Calculated properties

amorphous AlYHfOx (Al:Y:Hf = 62:21:17) by r2SCAN with HSE06's shift (remark: a learned potential made the glass) => computed Tauc bandgap E_g 5.769 eV, index of refraction at 633 nm 1.824
ZrCoC (P-62m, No. 189), (10-10) surface, 15.4 Å thick film by GGA-PBEsol => work function 3.10 eV
TmCo2Ge2 (I4/mmm) by r2SCAN meta-GGA (remark: metallic, and in good metals electrons carry most of the heat) => κ_e at 300 K (Wiedemann–Franz, PBEsol) 42 W/(m·K), Pugh's ratio B/G 1.44, P-wave velocity V_P 4.91 km s⁻¹, transverse elastic wave velocity v_t 2.95 km s⁻¹, Debye velocity 3.26 km s⁻¹, θ_Debye 391 K, amorphous limit of the lattice thermal conductivity 0.98 W/(m·K)
WSi2C3 (I-4m2, No. 119), (100) surface, 7.8 Å thick film by r2SCAN meta-GGA => surface energy 1.79 J m-2
TiF3 (Cmmm, No. 65) by r2SCAN+U => Weiss temperature -69 K [measured: TiF3 (R-3c): Curie-Weiss temperature -75 K (fit over 150-295 K)]
KCuBr2 (Cmcm, No. 63) by HSE06 hybrid DFT => computed E_gap 3.12 eV
SnAsTe (P-3m1, No. 164) by r2SCAN+rVV10 => modulus of rigidity 20 GPa, Young's modulus (Y) 50 GPa
Cu4Zn8In (I4/mmm) by r2SCAN meta-GGA => unscreened free-carrier plasma energy ħω_p 6.14 eV, unscreened plasma energy (minimum over polarisation directions) 6.06 eV, lowest plasmon excitation energy 12.53 eV, localised surface plasmon Q factor (−ε_1/ε_2) for 633 nm light 1.3, solar absorptance of an opaque sample 19 %, fraction of daylight transmitted by a 10-nm-thick film 15 %
F-43m BP(111)B on R-3m B6As(0001), fit 2 by r2SCAN+rVV10 with HSE06 band edges => valence band offset (film relative to the substrate) 1.30 eV, conduction band offset (film relative to the substrate) -0.141 eV
Pd2CuSn (Pmmm, No. 47), substitutional Au impurity at the Pd site (site 3 of 5), 6.25% Au substitution by GGA-PBEsol => near-Fermi-level density of states (DOS, window half-width ≈ 0.4 eV) 0.463 states/eV per atom
CrCoPt2 (P4/mmm, No. 123) by PBEsol+DMFT => largest paramagnetic-state d-shell local moment at long times 3.438 Bohr magnetons, largest instantaneous d-shell moment m_inst 3.708 Bohr magnetons
Cu2Si3 (P-3m1, No. 164) by HSE06 hybrid DFT => near-Fermi-level density of states (DOS, window half-width ≈ 0.2 eV) 0.298 states/eV per atom
Li3Fe(BO3)2 (P-1, No. 2) by r2SCAN+U => ⟨μ_spin(Fe)⟩ including induced moments 5 Bohr magnetons
Sb2AsSe2 (C2/m, No. 12), (10-1) surface, outermost layer Sb, subsurface Se and As by r2SCAN+rVV10 => mean of the two principal surface stresses (tension positive) 0.0 N/m
TlCu2TaS4 (Ama2, No. 40), conduction electrons by HSE06 + spin-orbit coupling => highest power factor normalised by the relaxation time at 300 K 6.7 ×10¹⁰ W/(m K² s), highest power factor normalised by the relaxation time at 600 K 17 ×10¹⁰ W/(m K² s), highest power factor normalised by the relaxation time at 900 K 22 ×10¹⁰ W/(m K² s)
AlV2Te4 (Fd-3m, No. 227) by r2SCAN+rVV10 => Al atomic magnetic moment μ(Al) 0.05 Bohr magnetons, V atomic magnetic moment μ(V) 2.40 Bohr magnetons, Te atomic magnetic moment μ(Te) -0.09 Bohr magnetons